Computed values

1. chalcopyrite lithium aluminum ditelluride: r2SCAN+rVV10 unit-cell volume (16 atoms) 474.6 Å³
2. Sr2ScTiO6 (Fm-3m): PBEsol unit-cell volume 505.9 Å³, number of atoms in the cell 40, volume per atom 12.65 Å³
3. SnCaHf2O6 (Amm2): SevenNet-l3i5 (machine-learned potential) unit-cell volume (Z = 2) 286.1 Å³, volume per atom 14.31 Å³
4. Hg4SeSTe2 (C2): MACE-MPA-0 (machine-learned potential) unit-cell volume 527.6 Å³, number of formula units Z 2
5. HfZrV2O8 (C222): SevenNet-l3i5 (machine-learned potential) unit-cell volume (24 atoms) 312.4 Å³
6. Ta4AlC3 MAX phase: HSE06+D3 unit-cell volume (Z = 2) 195.5 Å³
7. Sc2GeHfO7 (Cm): MACE-MPA-0 (machine-learned potential) unit-cell volume 305.7 Å³, number of formula units Z 2, volume per atom 13.90 Å³
8. Mg2HgZn2S5 (R3m): HSE06 unit-cell volume (hexagonal axes) 665.7 Å³, number of formula units Z 3
9. YCoGe5 (P4/mmm): PBE unit-cell volume 126.8 Å³, number of atoms in the cell 7
10. YPdZn (Cmcm): PBEsol unit-cell volume 226.5 Å³, number of atoms in the cell 12, volume per atom 18.88 Å³
11. Na2FeO3 (C2): HSE06 unit-cell volume (Z = 4) 256.6 Å³, volume per atom 10.69 Å³
12. W7Nb (P-4m2): LAK unit-cell volume (8 atoms) 133.4 Å³